First-principles data

SevenNet-l3i5 (machine-learned potential) gives MgLi3Sc8 (Cm) (remark: doubtful: the cell and its end members may not have kept one structure) a Sc2Mg–Sc2Li mixing energy (Cmcm endmembers as reference) of -1.476 meV/atom.